Calculated properties

rhombohedral LiLuSe2 (R-3m, No. 166) by HISS -> conventional cell volume (hexagonal axes) 266.0 Å³, number of formula units Z 3, volume per atom 22.17 Å³
CsCl-type MgLa by GGA-PBE -> cell volume (2 atoms) 62.35 Å³